r2SCAN with HSE06 band edges predicts that a S-site vacancy in orthorhombic lanthanum indium sulfide (LaInS3) [Pnma] (site 4c at 0.35 0.25 0.51, in the growth that favours it most) (remark: further charges may be stable) has a formation energy with Fermi level at valence band top (charge +2) of -1.42 eV and a formation energy with Fermi level at valence band top (charge 0) of 1.46 eV.
r2SCAN with HSE06 band edges gives V on Zn's site in Sr2ZnO3 [Pnma] (in the growth that favours it most) a formation energy with Fermi level at valence band top (charge +3) of -5.27 eV, a formation energy with Fermi level at valence band top (charge +2) of -3.50 eV, a formation energy with Fermi level at valence band top (charge +1) of -0.87 eV and a formation energy with Fermi level at valence band top (charge 0) of 3.16 eV.
r2SCAN+rVV10 with HSE06 band edges gives a N atom occupying an O lattice site in monoclinic C6H3Cl2OTl [P21/c] (in equilibrium with the phases into which the crystal would decompose) a formation energy with Fermi level at valence band top (charge 0) of 2.47 eV and a formation energy with Fermi level at valence band top (charge -1) of 4.33 eV.
r2SCAN+rVV10 with HSE06 band edges gives Si on Ga's site in InGa2Sb3 [Cc] (site 4a at 0.0 0.42 -0.0, in the growth that favours it most) a formation energy with Fermi level at valence band top (charge +1) of 0.36 eV and a formation energy with Fermi level at valence band top (charge 0) of 1.00 eV.
r2SCAN with HSE06 band edges predicts that a S atom occupying an O lattice site in CrVO4-type indium phosphate [Cmcm] (site 8g at 0.24 0.47 0.25, in the growth that favours it most) has a formation energy with Fermi level at valence band top (charge +1) of 0.35 eV and a formation energy with Fermi level at valence band top (charge 0) of 1.28 eV.
r2SCAN with HSE06 band edges predicts that a Bi self-interstitial in monoclinic lanthanum bismuth oxide (LaBiO4) [C2/c] (in equilibrium with the phases into which the crystal would decompose) (remark: further charges may be stable) has a formation energy with Fermi level at valence band top (charge +3) of -1.97 eV and a formation energy with Fermi level at valence band top (charge +1) of 1.82 eV.
r2SCAN+rVV10 with HSE06 band edges predicts that a F atom occupying a Te lattice site in orthorhombic Ba2Ge2Te5 [Pna21] (site 4a at 0.08 0.7 0.55, in the growth that favours it most) has a formation energy with Fermi level at valence band top (charge +1) of 0.65 eV, a formation energy with Fermi level at valence band top (charge 0) of 1.85 eV and a formation energy with Fermi level at valence band top (charge -1) of 2.17 eV.
r2SCAN+rVV10 with HSE06 band edges predicts that an Er atom occupying a Sr lattice site in trigonal radium strontium selenide (Ra2SrSe3) [P-3m1] (in the growth that favours it most) has a formation energy with Fermi level at valence band top (charge +1) of -2.31 eV and a formation energy with Fermi level at valence band top (charge 0) of 0.61 eV.
r2SCAN with HSE06 band edges gives Ag on La's site in La3AgO6 [P2/m] (site 2n at 0.39 0.5 0.23, in equilibrium with the phases into which the crystal would decompose) (remark: further charges may be stable) a formation energy with Fermi level at valence band top (charge 0) of 1.16 eV, a formation energy with Fermi level at valence band top (charge -1) of 3.23 eV and a formation energy with Fermi level at valence band top (charge -2) of 5.74 eV.
r2SCAN with HSE06 band edges gives Ta on Zr's site in HfZrO4 [Cmmm] (in the growth that favours it most) (remark: further charges may be stable) a formation energy with Fermi level at valence band top (charge +1) of -3.89 eV.
r2SCAN with HSE06 band edges predicts that Ti on Mg's site in LiNbO3-type MgTiO3 [R3c] (in the growth that favours it most) has a formation energy with Fermi level at valence band top (charge +2) of -7.56 eV, a formation energy with Fermi level at valence band top (charge +1) of -3.73 eV, a formation energy with Fermi level at valence band top (charge 0) of 0.50 eV and a formation energy with Fermi level at valence band top (charge -1) of 4.92 eV.
r2SCAN with HSE06 band edges gives a H atom occupying an O lattice site in β-gallium oxide (site 4i at 0.5 0 0.76, in the growth that favours it most) (remark: further charges may be stable) a formation energy with Fermi level at valence band top (charge +1) of -1.53 eV and a formation energy with Fermi level at valence band top (charge -1) of 6.73 eV.
r2SCAN with HSE06 band edges predicts that a Cl atom occupying an O lattice site in orthorhombic lanthanum thulium oxide (LaTmO3) [Pnma] (site 4c at 0.45 0.25 0.62, in the growth that favours it most) (remark: further charges may be stable) has a formation energy with Fermi level at valence band top (charge +1) of -2.20 eV.
r2SCAN with HSE06 band edges gives an O-site vacancy in monoclinic strontium calcium oxide (SrCa5O6) [C2/m] (site 8j at 0.24 0.33 0.75, in the growth that favours it most) (remark: further charges may be stable) a formation energy with Fermi level at valence band top (charge +2) of -4.97 eV, a formation energy with Fermi level at valence band top (charge +1) of -2.71 eV and a formation energy with Fermi level at valence band top (charge 0) of 1.27 eV.
r2SCAN+rVV10 with HSE06 band edges predicts that Se vacancy in Tl2HfSe3 [P21/m] (site 2e at 0.13 0.25 0.69, in the growth that favours it most) (remark: further charges may be stable) has a formation energy with Fermi level at valence band top (charge +2) of 0.34 eV and a formation energy with Fermi level at valence band top (charge +1) of 0.80 eV.
r2SCAN with HSE06 band edges gives a N atom occupying an O lattice site in monoclinic Ca4Al2Si2O11 [C2] (site 4c at 0.02 0.79 0.75, in the growth that favours it most) a formation energy with Fermi level at valence band top (charge +1) of 1.45 eV, a formation energy with Fermi level at valence band top (charge 0) of 2.35 eV and a formation energy with Fermi level at valence band top (charge -1) of 4.16 eV.
r2SCAN with HSE06 band edges predicts that a Co atom occupying a Zn lattice site in tetragonal silver zinc vanadium oxide (AgZnVO4) [I-4] (in equilibrium with the phases into which the crystal would decompose) (remark: further charges may be stable) has a formation energy with Fermi level at valence band top (charge +1) of -0.34 eV, a formation energy with Fermi level at valence band top (charge 0) of 0.92 eV and a formation energy with Fermi level at valence band top (charge -1) of 4.87 eV.
r2SCAN+rVV10 with HSE06 band edges gives a S-site vacancy in rhombohedral Tl3SbS3 [R3m] (in the growth that favours it most) (remark: further charges may be stable) a formation energy with Fermi level at valence band top (charge +2) of -0.65 eV, a formation energy with Fermi level at valence band top (charge +1) of 0.08 eV and a formation energy with Fermi level at valence band top (charge 0) of 1.09 eV.
r2SCAN with HSE06 band edges predicts that a H interstitial in tetragonal mercury cadmium zinc sulfide (Hg2CdZnS4) [I-42m] (in the growth that favours it most) has a formation energy with Fermi level at valence band top (charge +1) of 0.07 eV and a formation energy with Fermi level at valence band top (charge 0) of 1.43 eV.
r2SCAN with HSE06 band edges predicts that Li on Ca's site in CaAl4O7 [C2/c] (in the growth that favours it most) has a formation energy with Fermi level at valence band top (charge 0) of 3.44 eV and a formation energy with Fermi level at valence band top (charge -1) of 4.36 eV.
r2SCAN with HSE06 band edges predicts that Cl on O's site in WO3 [P21/c] (site 4e at 0.25 0.18 0.49, in the growth that favours it most) (remark: further charges may be stable) has a formation energy with Fermi level at valence band top (charge +1) of -1.48 eV.
r2SCAN+rVV10 with HSE06 band edges gives antisite Si on the Ge sublattice in monoclinic BaGeSiS4 [P21/m] (in the growth that favours it most) (remark: further charges may be stable) a formation energy with Fermi level at valence band top (charge +2) of -0.69 eV and a formation energy with Fermi level at valence band top (charge 0) of 1.41 eV.
r2SCAN with HSE06 band edges gives a N atom occupying an O lattice site in triclinic Ag2CuAsO4 [P1] (site 1a at 0.09 0.26 0.26, in the growth that favours it most) a formation energy with Fermi level at valence band top (charge -1) of 4.02 eV.
r2SCAN+rVV10 with HSE06 band edges gives N on S's site in InAsS3 [Cmc21] (site 4a at 0 0.08 0.34, in the growth that favours it most) a formation energy with Fermi level at valence band top (charge +1) of 3.44 eV, a formation energy with Fermi level at valence band top (charge 0) of 3.23 eV and a formation energy with Fermi level at valence band top (charge -1) of 3.25 eV.